Simulation summary

r2SCAN+rVV10 with HSE06 band edges run on La₄Bi₂S₉ (#62), S_Bi defect, site 4c at 0.06 0.25 0.57, in the growth that favours it most finished: midgap formation energy = 2.25 eV
PBEsol+DMFT at 600 K with U = 4.5 eV and a fixed double counting run on Pd₉Pb (#65), u: 4.5, double counting: fixed, bands: pbesol, kelvin: 600 finished: percentage of magnetic-ion-derived states at the poorer edge of the DMFT gap Eg, reported as 0 if Eg is zero or set by a wide band = 0.00 %
r2SCAN+rVV10 run on KSrScBr6 (P-31c) finished: average net Bader charge per K atom = 0.86 e, average net Bader charge per Sr atom = 1.59 e, average net Bader charge per Sc atom = 1.94 e, average net Bader charge per Br atom = -0.73 e
HISS+SOC run on Rh₄AgLi (#47), +3.6% shear strain between [010] and [001] finished: calculated band gap Eg = 0.0 eV
r2SCAN meta-GGA run on ScInO₃ (100) (#62), terminated by 2 O over O, from the bulk band edges finished: surface electron affinity (EA) = 2.5 eV
r2SCAN+D3(BJ) run on Cu₂SnSiO₆ (#25) (remark: not the ground state) finished: hole effective mass mh* harmonically averaged over directions = 1.794 m_e, highest spin moment of any atom = 0.704 μ_B
r2SCAN+rVV10 run on monoclinic lanthanum niobate (221̄)/orthorhombic yttrium fluoride (101) interface finished: interface separation energy = 1.45 J/m^2, minimum atom–atom distance between film and substrate = 2.19 Å, interface dipole potential = -0.23 eV
r2SCAN meta-GGA run on SrPtIn₂ (#63) finished: unscreened plasma energy ħω_pl = 4.3 eV, vF,rms = 0.65 ×10⁶ m/s, density of states at the Fermi level for both spins = 0.40 per eV per atom, total e–ph coupling constant = 0.33, transport EPC parameter = 0.33, energy below which phonons contribute 50% of the transport coupling constant λtr = 10 meV
r2SCAN+U+rVV10 run on Rb2VI4Br2 (C2/m) finished: energy above the convex hull = 94 meV per atom, crystallographic density Dx = 4.52 g/cc, E_form (SOC) = -1.090 eV atom⁻¹
vdW-DF3-opt2 run on In₃Al₂Sb₃As₂ (#8) (remark: doubtful: it includes the strain energy of another functional's geometry) finished: heat of formation = -0.2 eV atom⁻¹
vdW-DF-cx run on Ni5Li2Sn (I4/mmm) finished: DOS near EF (about ±0.2 eV) = 0.593 states/eV per atom
r2SCAN meta-GGA run on Y₃Mg₃PtGe₂ (#189) finished: Ge 4p orbital occupancy per atom = 3.6, band center ε_4p − EF of occupied Ge states = -2.23 eV